Simulation summary

Crystal & Space group & Theory & Result \\
\hline
tetragonal Cu2LaSi2 & I4/mmm & DFT-PBEsol & volume of the conventional unit cell 166.9 Å³; number of atoms in the cell 10 \\
monoclinic Zr2Sc2O7 & C2/m & DFT (r2SCAN) & volume of the conventional unit cell (22 atoms) 323.9 Å³ \\
trigonal Pb2TiC3 & P3m1 & MACE-MPA-0 (machine-learned potential) & volume of the conventional unit cell 95.89 Å³; number of formula units Z 1 \\
hexagonal Pt3B & P6/mmm & DFT (r2SCAN) & volume of the conventional unit cell 140.2 Å³; number of formula units Z 2 \\